formula, space group, method, "unit cell volume (hexagonal axes, 30 atoms) [Å³]"
Cr3GaS6, "R3, #146", r2SCAN, 520.8